First-principles data

1. SnTe2S6 in C2/m, #12: r2SCAN+rVV10 (remark: has imaginary modes; without LO-TO splitting) maximum zone-center phonon frequency (no LO-TO splitting) 323 1/cm
2. ScCoB in Pnma, #62: DFT (r2SCAN) magnitude of e²qQ/h at the Co site 26.8 MHz, maximum cobalt nuclear quadrupole resonance (NQR) frequency 5.73 MHz, boron electric field gradient (V_zz) -0.57 ×10²¹ V/m², quadrupole asymmetry parameter for boron 0.63, magnitude of e²qQ/h at the B site 0.563 MHz, maximum boron nuclear quadrupole resonance (NQR) frequency 0.299 MHz
3. Zr4CoPd4Pb4 in P-43m: DFT (r2SCAN) average volume per atom 21 Å3/atom
4. alpha-niobyl phosphate: DFT (r2SCAN) formation energy from the elements -2.7 eV/atom
5. Ca2Bi in P4/nmm: r2SCAN+rVV10 saturation magnetization 0.12 T, Fermi-level spin polarization 58 %
6. Pb3Zn3PoO6(PO4)2 in P321, #150: DFT (r2SCAN) hole effective mass m_h* in the (001) plane 7.0 m0, hole effective mass along c 4.3 m0
7. Ba4YBi3O12 in Im-3m, #229: DFT (r2SCAN) quadrupole asymmetry parameter for bismuth 0.00, magnitude of e²qQ/h at the Bi site 229 MHz, maximum bismuth nuclear quadrupole resonance (NQR) frequency 38.2 MHz
8. SrGd2F8 in C2/m, #12: DFT (r2SCAN) largest local spin moment inside an integration sphere 6.87 μB
9. La2CdCl8 in C2/m, #12: r2SCAN+rVV10 average Bader volume per La atom 20.1 Å3, average Bader volume per Cd atom 16.2 Å3, average Bader volume per Cl atom 29.4 Å3
10. K2TlInSe4 in I-4, #82: r2SCAN+rVV10 shifted to the HSE06 gap ordinary refractive index at 589 nm 2.79, RI at 589 nm (along c) 2.55
11. Ti2Rh3Ge in Cmmm, #65: DFT (r2SCAN) wavelength of the reflectance dip 670 nm, dip reflectivity R_dip 50 %
12. Dy2O2(SO4) in C2/c, at 600 K: DFT (r2SCAN) phononic part of the thermal conductivity for heat flow along the crystallographic a axis 1.5 W/m·K, κ_ph ∥ b 2.9 W/m·K, κ_ph ∥ c 2.6 W/m·K
13. YGaO3 in R3c, #161: mBJ orientationally averaged effective hole mass (harmonic average) 2.540 m0
14. Fr2EuBr4 in I4/mmm, #139: r2SCAN+rVV10 N_v at room temperature 1.8e+21 cm^-3, separation of the two highest valence bands in the VBM spin channel 0.00 eV
15. SrCa5S6 in C2/m, #12, at a temperature of 600 K: DFT (r2SCAN) phonon thermal conductivity in the a direction inside one 100 nm grain 3.3 W/m·K, intragrain lattice thermal conductivity along b for a grain size of 100 nm 3.1 W/m·K, c-axis lattice thermal conductivity of a single 100 nm grain 3.5 W/m·K
16. CaCuBi2 in P4/nmm, #129: r2SCAN+rVV10 Fermi-level DOS including spin-orbit effects 0.47 per eV per atom